Simulation summary

r2SCAN+rVV10 predicts that cubic RbBr (100) on an InSe (0001) (P63/mmc) substrate has a work of separation W_sep of 0.20 J/m², a shortest interfacial contact distance of 3.73 angstrom and an interfacial dipole of -0.22 eV.
r2SCAN+rVV10 predicts that hexagonal Ti5Si3 (10-10) on a monoclinic As2Te3 (001) substrate (remark: this method failed a lab check: work of separation) has a work of separation W_sep of 3.10 J/m².
r2SCAN+rVV10 predicts that I4/mmm Gd2BiO2(001) on Pbam Bi2Al4O9(001) (remark: this method failed a lab check: work of separation) has a work of separation W_sep of 1.82 J/m².
r2SCAN+rVV10 gives tetragonal YSi2 (001) on a monoclinic La2Si2O7 (001) substrate (remark: this method failed a lab check: work of separation) a work of separation W_sep of 0.757 J/m².
r2SCAN+rVV10 gives monoclinic Ta2Te3 (20-1) on a monoclinic Ba3As14 (010) substrate (remark: this method failed a lab check: work of separation) a work of separation W_sep of 0.26 J/m².
r2SCAN+rVV10 predicts that trigonal Pr2O3 (0001) on an orthorhombic ScAlN2 (010) [wurtzite (10-10)] substrate has a work of separation W_sep of 1.74 J/m², a shortest interfacial contact distance of 1.99 angstrom and an interfacial dipole of 0.34 eV.
r2SCAN+rVV10 predicts that Fm-3m CaF2(110) on Fd-3m Si(110), fit 2 has a work of separation W_sep of 0.898 J/m², a shortest interfacial contact distance of 1.79 angstrom and an interfacial dipole of -3.40 eV.
r2SCAN+rVV10 predicts that cubic CdS (111)A on a rhombohedral RbHoSe2 (0001) substrate has a work of separation W_sep of 0.494 J/m², a shortest interfacial contact distance of 2.96 angstrom and an interfacial dipole of 3.55 eV.